Computed values

Q: What does Boltzmann equation in r²SCAN+U+rVV10 give for Na2TiCl6 [P-3m1] (temperature: 300)?
A: The average κL at room temperature (r2SCAN+U+vdW) is 0.94 W/(m·K), the lowest directional κL at room temperature (r2SCAN+U, phonon BTE) is 0.89 W/(m·K), the r2SCAN+U Boltzmann-transport phonon thermal conductivity anisotropy factor (highest/lowest direction) at room temperature is 1.08, the average phonon linewidth-to-frequency ratio at room temperature from the Boltzmann transport equation with r2SCAN+U is 6.90 % and the wave-like tunneling fraction of the lattice thermal conductivity at room temperature from the Boltzmann transport equation with r2SCAN+U is 45.00 %.